DFT results

Calculations on MgZrRuAu (P4mm) with PBEsol yield a Debye temperature from elastic constants of 278.0 K.
Calculations on ZnSc2Hf (P4/mmm, no. 123) with PBEsol yield a Debye temperature from elastic constants of 305.3 K.